Calculated properties

[r2SCAN] Ba4CaAg [P4/mmm]: ρ_calc = 3.77 g/cm^3
[r2SCAN] Li2Pt [P6/mmm]: magnetic moment per atom = 0.00 Bohr magnetons per atom
[r2SCAN] V4W2C3As3 [C2/c]: DOS at E_F = 0.54 per eV per atom
[HSE06 + spin-orbit coupling] AgZn2GaSe4 [Pm], electrons: maximum S²σ/τ at 900 K for abs(S) ≥ 100 μV/K = 7.2 ×10¹⁰ W/(m K² s)
[r2SCAN] BaH(OH) [P4/nmm], (101) face: E_vac − E_VBM = 4.42 eV
[HSE06] Ag2AuGaF6(010) slab [C2/m], 4.3 Å thick film: surface electron affinity χ = 3.83 eV
[r2SCAN + spin-orbit coupling] CaCu2F8 [I422] (remark: The undoped crystal's own electrons and holes change the coefficient by 10 μV/K or more up to 10¹⁸ per cm³ at 900 K, and the second set's often at heavier doping and lower temperature too. Those values hang on the gap, and on giving electrons and holes the same relaxation time. r2SCAN usually makes a gap too narrow. HSE06 gives these bands a gap of 3.84 eV; The holes are so heavy that they may hop rather than move in bands, which the calculation assumes): S_undoped(900 K) = -379 uV/K
[r2SCAN+rVV10] KNa2PrCl6 [R3]: ΔE_f = -2.38 eV/atom
[r2SCAN+rVV10] C14H12N2O6 [P21/c]: electron density-of-states effective mass = 12 m_e, effective density of states for electrons at T = 300 K = 1e+21 per cm³, energy separation to the next conduction band = 0.00 eV, hole effective mass = 5.6 m_e, m_dh* = 7.3 m_e, effective density of states in the valence band at 300 K = 5e+20 per cm³
[r2SCAN+rVV10] C17H13NO [P-1]: N quadrupolar coupling constant C_Q (absolute value) = 1.92 MHz, highest-frequency N NQR line = 1.84 MHz
[r2SCAN+rVV10] Cs2ZrSe3 [Cmcm]: mean Cs Bader volume = 40.0 Å³, mean Zr Bader volume = 14.9 Å³, mean Se Bader volume = 42.0 Å³
[r2SCAN] Bi4V2O11 [Cm]: wavenumber of the most intense infrared band = 750 cm^-1, infrared intensity I_IR of the strongest IR-active phonon = 3121 km/mol, infrared intensity sum = 19801 km/mol, highest polar longitudinal optical phonon frequency = 971 cm^-1
[r2SCAN] Ac3AgHg2 [Cmmm]: real part ε_1 of the complex permittivity for 633 nm light = -7.6, ε_2 at 633 nm = 22
[r2SCAN with HSE06 band edges] Ca2PdO4 [Pbam], F at the O position, 4h site at (0.13, 0.8, 0.5) (remark: further charges may be stable): no. of unpaired electrons for defect charge +1 = 0.00, no. of unpaired electrons for defect charge 0 = 1
[r2SCAN with hybrid band edges] GaN/amorphous Si0.8Pr0.2O1.9 interface (remark: a learned potential made the glass; 4f levels left out): hole barrier height = 1.766 eV
[r2SCAN+U+rVV10] BaMnBr6 [C2/c]: principal EFG component V_zz at the Ba site = -3.07 ×10²¹ V/m², (V_xx − V_yy)/V_zz at the Ba site = 0.73, Ba quadrupolar coupling constant C_Q (absolute value) = 17.5 MHz, highest-frequency Ba NQR line = 9.51 MHz, principal EFG component V_zz at the Mn site = -1.17 ×10²¹ V/m², (V_xx − V_yy)/V_zz at the Mn site = 0.45
[r2SCAN] BaCu4Ge2(10-17) slab [R-3m]: specific surface energy = 0.94 J m⁻²
[r2SCAN+rVV10] Ag2WBr6 [R-3], +1.5% biaxial strain in the (0001) plane: 589 nm reflectivity = 14.97 %, index of refraction n for 589 nm light = 2.001, k at 589 nm = 0.639, index of refraction n for 193 nm light = 2.358, k at 193 nm = 0.954
[r2SCAN] Sc6Mg5Sn [Cmmm]: ρλ figure of merit along the worst transport axis = 31.5 ×10⁻¹⁶ Ω m²
[r2SCAN] V2Pd6Zn [Fmmm]: number of electrons in occupied 3d states per V atom = 3.7, E_F-referenced center of mass of the occupied V 3d partial DOS = -2.20 eV, number of electrons in occupied 4d states per Pd atom = 9.3, E_F-referenced center of mass of the occupied Pd 4d partial DOS = -3.15 eV, number of electrons in occupied 3d states per Zn atom = 10, E_F-referenced center of mass of the occupied Zn 3d partial DOS = -7.20 eV
[PBEsol+DMFT] MnGaSi [P4/nmm]: long-time d-shell moment in the paramagnet (maximum over sites) = 0.060 μ_B, largest instantaneous d-electron local moment = 1.785 μ_B
[r2SCAN] Mg2InIrO6 [R3]: stiffness coefficient c15 = -0.2 GPa
[revPBE+D3] EuPO4 [P21/c]: calculated E_g = 0.00 eV
[r2SCAN] Mg14MnVO16 [P4/mmm]: mean combined spin moment of each Mn atom and the polarization it induces = 4.95 μ_B, mean combined spin moment of each V atom and the polarization it induces = 2.96 μ_B